Computed values

formula, space group, theory, result
BaSn2, P-3m1, HSE06 with spin-orbit coupling, "SOC-included electronic gap at the HSE06 level 0.00 eV; signed inversion gap at the HSE06 level (positive if normal, negative if inverted) -1.50 eV"
AlBiLuTe3, P-3m1, HSE06 with spin-orbit coupling, SOC-included electronic gap at the HSE06 level 0.35 eV; HSE06 topologically non-trivial gap 0.35 eV